[r2SCAN] RhCo2Ni (space group P3m1) (remark: another spin order may be lower): total magnetic moment = 5.17 μB per formula unit
[r2SCAN+rVV10] NaPd2S3 (space group P-3m1): magnetic moment = 0.00 μB per formula unit
[r2SCAN+D4] Zr3Ir3Bi2Sb (space group Imm2): net moment per formula unit = 0.00 μB
[r2SCAN+rVV10] ScPd (space group Pm-3m): magnetic moment = 0.00 μB/formula unit
[r2SCAN] hexagonal PuH3 (space group P63/mmc): total spin moment per formula unit = 0.00 μB
[r2SCAN] Bi3InIr4O14 (space group R-3m): net moment per formula unit = 0.00 μB
[r2SCAN+rVV10] NiPSe3 (space group C2/m): total magnetic moment = 0.00 μB/formula unit
[PBE] V5B4S4 (space group Imm2): magnetic moment per formula unit = 0.00 μB
[r2SCAN+rVV10] ThReCN2 (space group P4/mmm): net magnetic moment = 0.00 μB/formula unit
[r2SCAN] Ra3MoO6 (space group Fm-3m): magnetic moment = 0.00 μB/formula unit
[PBE] FeP4 (space group C2/c): net magnetic moment = 0.00 μB per formula unit
[r2SCAN+U] Fe3MoO6 (space group R-3): net magnetic moment = 0.00 μB per formula unit
[r2SCAN] VSnPtSe6 (space group Cm) (remark: another spin order may be lower): magnetic moment = 1.39 μB/formula unit
[HSE06+D3] YbFe2O4 (space group R-3m) (remark: D3 may have made this false): magnetic moment = 1.00 μB per formula unit
[PBEsol] BaPbUCoO6 (space group I-4m2) (remark: another spin order may be lower): total magnetic moment = 1.0 μB per formula unit
[r2SCAN] CsLuO2 (space group R-3m): total spin moment = 0.00 μB/formula unit